We ran PBEsol on Cr4FeCoAl6 (Amm2) (remark: not the ground state) and found that its cell volume V (24 atoms) is 306.6 Å³ and its volume per atom is 12.78 Å³.

When Mn4 O15 Pb5 Zr1 (Pmm2, no. 25) is calculated with PBE+U, the cell volume V (25 atoms) is 330.2 Å³.

When Al1 Ga1 S6 Sc2 (R3, no. 146) is calculated with PBEsol, the cell volume V (hexagonal axes) is 575.0 Å³ and the number of formula units Z is 3.

When Cd1 Hg6 Se1 Te6 (Imm2, no. 44) is calculated with PET-OMat-S+D3(BJ) (machine-learned potential), the cell volume V is 958.4 Å³, the number of atoms in the cell is 28 and the volume per atom is 34.23 Å³.

We ran PBEsol on Lu5ScIrO12 (P1) and found that its cell volume V is 234.8 Å³ and its number of atoms in the cell is 19.

We ran PBE on O4 Ti1 V1 (Cmmm, no. 65) and found that its cell volume V (12 atoms) is 124.2 Å³.

When Ba3 Hf2 O9 Zr1 (P4/mmm, no. 123) is calculated with SevenNet-0 (machine-learned potential), the cell volume V is 225.4 Å³ and the number of formula units Z is 1.

When Mo1 Ti3 Zn2 (Cmmm, no. 65) is calculated with r²SCAN, the cell volume V (12 atoms) is 185.7 Å³ and the volume per atom is 15.47 Å³.

When WSe2O (P4/mmm) is calculated with HSE06, the cell volume V (Z = 1) is 91.07 Å³.

When ordered CoSi₁.₅Ge₀.₅ (Pn3̄m, no. 224) is calculated with SOGGA11, the cell volume V (12 atoms) is 164.5 Å³.

We ran r²SCAN+D3(BJ) on Te3 Ti1 (P2₁/m, no. 11) and found that its cell volume V (8 atoms) is 216.7 Å³.

We ran r²SCAN on Ag1 F7 Hg1 Na2 (Imma, no. 74) and found that its cell volume V is 635.8 Å³ and its number of atoms in the cell is 44.

We ran r²SCAN+rVV10 on Cs1 Na1 P1 Rb1 (P3̄m1, no. 164) and found that its cell volume V is 281.7 Å³ and its number of formula units Z is 2.

When C1 Pt3 Te1 (P2₁/c, no. 14) is calculated with r²SCAN+rVV10, the cell volume V (Z = 12) is 1076 Å³ and the volume per atom is 17.93 Å³.

When B6 Cs2 H6 (Fm3̄m, no. 225) is calculated with r²SCAN, the cell volume V (56 atoms) is 878.1 Å³.

When β-Ge₃N₄ is calculated with PBE, the cell volume V (14 atoms) is 178.2 Å³ and the volume per atom is 12.73 Å³.